Simulation summary

| Compound | Space group | Method | Result |
|---|---|---|---|
| Sc2NiGe | P21/m | r2SCAN meta-GGA | volume of the conventional unit cell (8 atoms) 142.6 Å³ |
| In4P3As | Amm2 | MACE-MPA-0 (machine-learned potential) | conventional cell volume 437.8 Å³; number of formula units Z 2 |